LaPtGeO [P4/nmm] by r²SCAN → Fermi-level DOS projected onto La 5d orbitals (per eV per La atom) 0.14, Fermi-level DOS projected onto La 4f orbitals (per eV per La atom) 0.040, Fermi-level DOS projected onto Pt 5d orbitals (per eV per Pt atom) 0.41, Fermi-level DOS projected onto Ge 4s orbitals (per eV per Ge atom) 0.009, Fermi-level DOS projected onto Ge 4p orbitals (per eV per Ge atom) 0.42, Fermi-level DOS projected onto O 2p orbitals (per eV per O atom) 0.031
Tl2BaIrO6 [No. 31] by r²SCAN → size of the spin moment per iridium atom with spin-orbit interaction included 0.51 Bohr magnetons
Ir2B [No. 58] by GGA-PBEsol → lowest zone-centre optic mode frequency (negative when imaginary) -74.26 cm^-1
HgCdTeSe [No. 123] by MS-B86bl → electronic DOS in a window of about ±0.2 eV centered on the Fermi energy 0.366 states/eV per atom, mean Fermi velocity ⟨v_F⟩ 6.798 10⁵ m/s
FeRhPd [No. 129] by GGA-PBEsol → bulk modulus B_0 210 GPa
MoNi [P4/nmm], on the lattice of TaNi by r²SCAN → lowest zone-centre optic mode frequency (negative when imaginary) -141.1 cm^-1
Y8P4Te3Se [No. 44] by PET-MAD-S 1.6 (machine-learned potential) → shear modulus (VRH average) 41.17 GPa, Young's modulus E in the Hill approximation 101.7 GPa, highest Gamma-point phonon wavenumber of the calculated cell 297.2 cm^-1, mixing energy relative to Y2PTe and Y2PSe in the P63/mmc structure 6.155 meV/atom, VRH Poisson's ratio 0.235, longitudinal wave speed c_L in a polycrystal 4.763 km s⁻¹
Pd2Cu3Zn4 [No. 12] by r²SCAN → density of states at the Fermi level 0.25 per eV per atom